First-principles data

We ran DFT-PBEsol on Mg4Cr3TiN8 (space group No. 166) and found that its cell volume V (hexagonal axes) is 436.3 Å³ and its number of formula units Z is 3. We ran GFN1-xTB (tight binding) on GeC (space group No. 160) and found that its cell volume V (hexagonal axes) is 2087 Å³, its number of formula units Z is 84 and its volume per atom is 12.42 Å³. When ZrTaTiSi6 (space group No. 3) is calculated with PET-OMAD-S (machine-learned potential), the cell volume V is 132.9 Å³ and the number of formula units Z is 1. When Cs2KTeH (space group No. 123) is calculated with DFT-PBEsol, the cell volume V (5 atoms) is 180.7 Å³. We ran DFT-PBEsol on PdAu3 (space group No. 194) and found that its cell volume V is 130.9 Å³ and its number of atoms in the cell is 8. We ran DFT (LDA) on InGaTe2 (space group No. 164) and found that its cell volume V is 254.7 Å³ and its number of formula units Z is 2. We ran r2SCAN+rVV10 on Ba3BiBr2 (space group No. 71) and found that its cell volume V is 475.4 Å³, its number of atoms in the cell is 12 and its volume per atom is 39.62 Å³. We ran DFT-r2SCAN on MgPd8Au2 (space group C2/m) and found that its cell volume V (22 atoms) is 340.1 Å³ and its volume per atom is 15.46 Å³.